Computed values

Task: estimate the r2SCAN meta-GGA result for Ag$_{5}$GaAl$_{2}$ (space group Pbam, no. 55).
Answer: mean Bader charge (Ag) -0.39 e, mean Bader charge (Ga) -0.03 e and mean Bader charge (Al) 0.99 e

Q: What does r2SCAN meta-GGA give for Sc$_{6}$CoTe$_{2}$ (space group P$\bar{6}$2m, no. 189)?
A: The formation energy is -0.69 eV per atom.

Q: What does PET-OMAD-S (machine-learned potential) give for Pt2CoPdNi4Si4 (space group Pmm2)?
A: The volume is 12.1 Å³ per atom.

Task: estimate the HSE06 hybrid DFT result for Li$_{3}$DyP$_{2}$ (space group P$\bar{3}$m1, no. 164) (remark: 4f levels left out).
Answer: theoretical band gap 0.75 eV